crystal & space group & theory & remark & result \\
\hline
LuRu2Si2 & I4/mmm, No. 139 & PBE & - & unit cell volume (Z = 2) 163.8 Å³ \\
cadmium silicon diarsenide & Amm2, No. 38 & PBEsol & - & unit cell volume (32 atoms) 783.0 Å³ \\
Al3VO6 & R-3, No. 148 & r2SCAN & - & unit cell volume (hexagonal axes) 531.6 Å³; number of atoms in the cell 60; volume per atom 8.860 Å³ \\
RaNb2O6 & P21/c, No. 14 & r2SCAN & - & unit cell volume (Z = 2) 258.7 Å³; volume per atom 14.37 Å³ \\
La2S2Te & I4/mmm, No. 139 & MACE-MPA-0 (machine-learned potential) & - & unit cell volume 310.4 Å³; number of formula units Z 2; volume per atom 31.04 Å³ \\
InAl3Sb3As & P3m1, No. 156 & r2SCAN & - & unit cell volume (8 atoms) 232.7 Å³ \\
Pt8Sn & I4/mmm, No. 139 & PBEsol & - & unit cell volume (Z = 2) 278.1 Å³ \\
LaCuSbCl & R3m, No. 160 & PBE & - & unit cell volume (hexagonal axes) 455.9 Å³; number of formula units Z 3; volume per atom 37.99 Å³ \\
CdHg2Se3 & P3m1, No. 156 & PBE & - & unit cell volume (6 atoms) 182.5 Å³ \\
Ca2AgIn & Pmma, No. 51 & PBEsol & - & unit cell volume (Z = 2) 205.7 Å³ \\
LaMgSi & Pnma, No. 62 & r2SCAN & - & unit cell volume (12 atoms) 293.2 Å³; volume per atom 24.43 Å³ \\
Hg4Se3Te & R3m, No. 160 & LDA & - & unit cell volume (hexagonal axes, 24 atoms) 709.0 Å³ \\
NbRuPd & P63/mmc, No. 194 & MACE-MPA-0 (machine-learned potential) & - & unit cell volume (Z = 2) 91.98 Å³ \\
CdNiSnSe4 & I-4 & r2SCAN & not the ground state & unit cell volume (14 atoms) 372.2 Å³ \\
Cs2TlPaBr8 & P2/m & r2SCAN+rVV10 & - & unit cell volume 519.6 Å³; number of formula units Z 1 \\
YAl & Cmcm, No. 63 & PBEsol & - & unit cell volume 190.9 Å³; number of formula units Z 4 \\